Computed values

| Formula | Space group | Method | Result |
|---|---|---|---|
| TaNbNiPd | P4mm | DFT (r2SCAN) | average interband ε₂ between 800 and 2500 nm 32 |
| Sr2ZnIn4Ga3 | P-4m2 | DFT (r2SCAN) | g(E_F) 0.26 per eV per atom |
| Mg3ZnGa3 | C2/m | DFT (r2SCAN) | reflectance at a wavelength of 450 nm 75 %; reflectance at a wavelength of 550 nm 66 %; reflectance at a wavelength of 633 nm 60 %; reflectance at a wavelength of 650 nm 59 % |
| CuC2O2N2H10Cl2 | P-1 | r2SCAN+rVV10 | G 12.5 GPa; modulus of elasticity 31.5 GPa; Poisson's coefficient ν 0.26; density ρ 2.18 g/cm³; bulk modulus of elasticity 21.6 GPa; universal anisotropy 2.0 |